DFT results

| Crystal | Space group | Functional | Result |
|---|---|---|---|
| Ru2TiHf | P4/mmm | r2SCAN | perceptual lightness L* 80; a* coordinate in CIELAB color space 0.00; CIE b* 1; chroma C* 1 |
| Nd4InTe3 | I4/mmm | r2SCAN | intermediate principal plasma energy normalized to the largest 1; solar-weighted absorptance of a planar surface 56 %; T_vis (daylight, 10 nm thick film) 44 %; localised surface plasmon Q factor (−ε1/ε2) for 633 nm light 0.00; 633 nm reflectivity 39 %; reflectivity difference ΔR between polarisations at λ = 633 nm 8 points |
| Ga2CuLa8 | C2/m | r2SCAN | interband ε2 at 0.5 eV 99; interband ε2 at 0.75 eV 65; interband ε2 at 1 eV 47; interband ε2 at 1.25 eV 41; interband ε2 at 1.5 eV 35; interband ε2 at 2 eV 25 |
| In6PtPd5 | Cmmm | r2SCAN | 4d orbital population per Pd atom (occupied states) 9.4; centre of gravity of the occupied Pd 4d states with respect to the Fermi energy -3.34 eV; 5d orbital population per Pt atom (occupied states) 9.1; centre of gravity of the occupied Pt 5d states with respect to the Fermi energy -3.51 eV; 5s orbital population per In atom (occupied states) 1.0; centre of gravity of the occupied In 5s states with respect to the Fermi energy -6.88 eV |